Within LDA, a 2D sheet of rhombohedral Ni2Se3Te in R-3m, no. 166 (1 layer) is found to have a work function of 4.8 eV.

Within r²SCAN, V2C in P-3m1 is found to have an electrons per atom (filled shells, V 3d) of 3.8, a band centre from the Fermi level (filled shells, V 3d) of -2.32 eV, an electrons per atom (filled shells, C 2p) of 3.3 and a band centre from the Fermi level (filled shells, C 2p) of -4.48 eV.